{"compound": "LaAuAlGa2", "space_group": "Imm2, #44", "method": "r2SCAN+SOC", "near-Fermi-level density of states (DOS, window half-width ≈ 0.4 eV) [states/eV per atom]": 0.258}
{"compound": "Ni2MnTe3", "space_group": "P2_1/m, #11", "method": "r2SCAN+rVV10", "stiffness coefficient c11 [GPa]": 43.1, "stiffness coefficient c12 [GPa]": 22.1, "stiffness coefficient c13 [GPa]": 20.1, "stiffness coefficient c22 [GPa]": 66.6, "stiffness coefficient c23 [GPa]": 15.2, "stiffness coefficient c33 [GPa]": 72.6}
{"compound": "Sc5Zr", "space_group": "Amm2, #38", "method": "r²SCAN", "E_f [eV/atom]": 0.0}
{"compound": "ZrAuZn4", "space_group": "P6/mmm, #191", "method": "r2SCAN+SOC", "volume per atom [Å³/atom]": 16}
{"compound": "K3Nb3O6(BO3)2", "space_group": "P31m, #157", "system": "free carriers (electrons)", "method": "r2SCAN with spin–orbit coupling", "Seebeck coefficient (1e+18 cm⁻³ doping, 300 K) [uV/K]": -467, "Seebeck coefficient (1e+19 cm⁻³ doping, 300 K) [uV/K]": -273, "Seebeck coefficient (1e+20 cm⁻³ doping, 300 K) [uV/K]": -113, "Seebeck coefficient (1e+21 cm⁻³ doping, 300 K) [uV/K]": -40}
{"compound": "In4PAs3", "space_group": "Pmn2_1, #31", "system": "(100) surface plane, 8.5 Å thin film", "method": "HISS", "computed minimum vertical band gap [eV]": 1.846}
{"compound": "InZrSe2", "space_group": "C2/m, #12", "method": "r2SCAN+rVV10", "spectral reflectance R(λ) at 450 nm [%]": 36, "spectral reflectance R(λ) at 550 nm [%]": 41, "spectral reflectance R(λ) at 633 nm [%]": 38, "spectral reflectance R(λ) at 650 nm [%]": 37}
{"compound": "MgZnAl", "space_group": "P-62m, #189", "method": "r²SCAN", "mean Mg Bader volume [Å³]": 6.7, "mean Zn Bader volume [Å³]": 29.5, "mean Al Bader volume [Å³]": 16.4}
{"compound": "magnesium selenate", "space_group": "Cmcm, #63", "method": "r²SCAN", "formation energy relative to the convex hull [meV atom⁻¹]": 0.0, "cohesive energy of the solid [eV/atom]": 4.17, "density [g cm⁻³]": 3.83}
{"compound": "MnNb3(PO4)6", "space_group": "P1, #1", "method": "r2SCAN+U shifted to the HSE06 gap", "long-wavelength refractive index": 1.77, "ion-clamped dielectric constant": 3.15, "optical constant n at 589 nm": 1.81, "zero-frequency electronic birefringence Δn(0)": 0.028, "birefringence (λ = 589 nm)": 0.031, "V_d": 26}
{"compound": "Cd4Te3S", "space_group": "Pmm2, #25", "method": "r2SCAN+rVV10 and r2SCAN", "maximum thickness-shear electromechanical coupling coefficient k² [%]": 1.1, "maximum clamped-film piezoelectric constant e_31,f [C/m2]": 0.16, "maximum piezoelectric energy-harvesting figure of merit (FOM) [GPa]": 0.3}
{"compound": "MnPt5Zn2", "space_group": "I4/mmm", "method": "r²SCAN", "magnetic moment per atom [Bohr magnetons per atom]": 0.0}